First-principles data

GGA-PBEsol run on Mg2ZnO3 (I4/mmm) (remark: without LO-TO splitting) finished: maximum zone-center phonon frequency (no LO-TO splitting) = 558 cm⁻¹
r²SCAN run on MoCu5 (P4/mmm) finished: position of the reflectivity dip = 460 nm, R_min at the reflectivity dip = 54 %